PET-OMat-S (machine-learned potential) predicts that LiAgHgBr4 (space group I-4, tetragonal) has a conventional cell volume of 456.7 Å³, a number of atoms in the cell of 14 and a volume per atom of 32.62 Å³.